Simulation summary

r2SCAN predicts that Y3Co2Au (P4/mmm) has a unit cell volume of 124.4 Å³ and a number of atoms in the cell of 6.
AM05 gives Sr2Hg3Al (P-6m2) a unit cell volume of 155.1 Å³ and a number of atoms in the cell of 6.
PBEsol predicts that ZnGeN2 (R3m) has a unit cell volume (hexagonal axes, Z = 3) of 138.6 Å³.
PBEsol gives Ni2Al3 (I4/mmm) a unit cell volume (Z = 2) of 124.8 Å³.
r2SCAN predicts that Cu3Au-type Cu3Pt has a unit cell volume of 50.52 Å³ and a number of atoms in the cell of 4.
r2SCAN gives RbBi(SCN)4 (P21212) a unit cell volume (28 atoms) of 579.0 Å³.
PBEsol gives CuAu-ordered InGaP2 (P-4m2) a unit cell volume of 90.51 Å³ and a number of atoms in the cell of 4.
r2SCAN predicts that Na7Gd3O6(O2)2 (P-3m1) has a unit cell volume of 267.4 Å³ and a number of formula units Z of 1.
SevenNet-l3i5 (machine-learned potential) gives RbK2NbO4 (I-42m) a unit cell volume (16 atoms) of 367.6 Å³.
MACE-MPA-0 (machine-learned potential) predicts that SrAgNiAs2 (I-4m2) has a unit cell volume (Z = 2) of 203.5 Å³.
LDA gives Sc2BiSb5S12 (P1) a unit cell volume of 490.3 Å³ and a number of formula units Z of 1.
LDA predicts that RbKNaSb (F-43m) has a unit cell volume (16 atoms) of 501.6 Å³ and a volume per atom of 31.35 Å³.
r2SCAN gives TaAu2Pd (Pmmn) a unit cell volume (8 atoms) of 132.8 Å³.
PBEsol gives SrC2 (C2/m) a unit cell volume of 224.5 Å³ and a number of atoms in the cell of 12.
PET-OMAD-S (machine-learned potential) predicts that LiI (P63mc) has a unit cell volume of 127.1 Å³ and a number of formula units Z of 2.
r2SCAN gives CsCl-type CoSi a unit cell volume (Z = 1) of 21.09 Å³ and a volume per atom of 10.54 Å³.
PBEsol predicts that Cd3S2Se (Imm2) has a unit cell volume (Z = 2) of 310.8 Å³ and a volume per atom of 25.90 Å³.
SevenNet-l3i5+D3(BJ) (machine-learned potential) gives NaAsSe2 (R-3m) a unit cell volume (hexagonal axes, 12 atoms) of 272.4 Å³.
r2SCAN gives Ta2ReN (R-3m) a unit cell volume (hexagonal axes) of 165.2 Å³, a number of atoms in the cell of 12 and a volume per atom of 13.77 Å³.
r2SCAN predicts that Cs2Cr3ZrO12 (R32) has a unit cell volume (hexagonal axes) of 948.8 Å³, a number of formula units Z of 3 and a volume per atom of 17.57 Å³.
r2SCAN gives CaCdBi2 (I4/mmm) a unit cell volume (16 atoms) of 472.5 Å³.
LDA predicts that Ba2LuVO6 (Fm-3m) has a unit cell volume of 526.6 Å³ and a number of atoms in the cell of 40.
r2SCAN gives Cd5Hg3S8 (P3m1) a unit cell volume of 410.3 Å³ and a number of formula units Z of 1.
r2SCAN gives Mg3PdAu (Cmcm) a unit cell volume of 349.0 Å³ and a number of formula units Z of 4.
r2SCAN predicts that LiCo2Sb6 (R-3) has a unit cell volume (hexagonal axes) of 1156 Å³ and a number of atoms in the cell of 54.
BLYP gives Al3PAsSb (Imm2) a unit cell volume (Z = 2) of 307.7 Å³.
MS-PBEl predicts that PbBi2TiO6 (R3) has a unit cell volume (hexagonal axes) of 467.3 Å³, a number of atoms in the cell of 30 and a volume per atom of 15.58 Å³.
PET-OMat-S (machine-learned potential) gives MgZnTe2 (P3m1) a unit cell volume of 256.2 Å³, a number of atoms in the cell of 8 and a volume per atom of 32.02 Å³.
optB86b-vdW predicts that InTe (P63/mmc) has a unit cell volume of 288.6 Å³ and a number of formula units Z of 4.
r²SCAN+D3 gives Heusler Ni2TiAl a unit cell volume of 196.5 Å³ and a number of atoms in the cell of 16.
r²SCAN+U predicts that SrMgCr(PO4)2 (P-1) has a unit cell volume of 308.6 Å³ and a number of atoms in the cell of 26.
PBE+D3(BJ) predicts that Au3Ag4In5 (P3m1) has a unit cell volume (12 atoms) of 243.3 Å³.